{"formula": "YHI2", "sg": "R3m", "xc": "HSE06+D3(BJ)", "volume of the unit cell (hexagonal axes) [Å³]": 298.9, "number of atoms in the cell": 12}
{"formula": "gallium monoarsenide", "xc": "PBEsol", "volume of the unit cell [Å³]": 181.4, "number of formula units Z": 4}
{"formula": "Ga2Ru3W", "sg": "I4/mmm", "xc": "r2SCAN", "volume of the unit cell [Å³]": 334.3, "number of formula units Z": 4, "volume per atom [Å³]": 13.93}
{"formula": "MoHfS2Te2", "sg": "P3m1", "xc": "rev-vdW-DF2", "volume of the unit cell [Å³]": 139.8, "number of formula units Z": 1, "volume per atom [Å³]": 23.30}
{"formula": "LuYSi2O7", "sg": "C2/m", "xc": "MACE-MPA-0 (machine-learned potential)", "volume of the unit cell [Å³]": 575.1, "number of formula units Z": 4}
{"formula": "delafossite copper(I) gallium oxide", "sg": "R-3m", "xc": "PBE", "volume of the unit cell (hexagonal axes) [Å³]": 136.4, "number of atoms in the cell": 12}
{"formula": "SnCuAg2", "sg": "P3m1", "xc": "r2SCAN", "volume of the unit cell (Z = 1) [Å³]": 72.42, "volume per atom [Å³]": 18.10}
{"formula": "IrTa", "sg": "Pmma", "xc": "PBEsol", "volume of the unit cell [Å³]": 187.8, "number of atoms in the cell": 12}
{"formula": "Bi2TeSeS", "sg": "C2/m", "xc": "HSE06+D3", "volume of the unit cell [Å³]": 598.5, "number of formula units Z": 4}
{"formula": "InGaO3", "sg": "R3c", "xc": "SevenNet-l3i5+D3(BJ) (machine-learned potential)", "volume of the unit cell (hexagonal axes) [Å³]": 338.6, "number of atoms in the cell": 30}
{"formula": "Bi2Mg2NaK", "sg": "P4mm", "xc": "AM05", "volume of the unit cell [Å³]": 188.0, "number of formula units Z": 1, "volume per atom [Å³]": 31.33}
{"formula": "In3Mg", "sg": "Pm-3m", "xc": "LDA", "volume of the unit cell (Z = 1) [Å³]": 91.20, "volume per atom [Å³]": 22.80}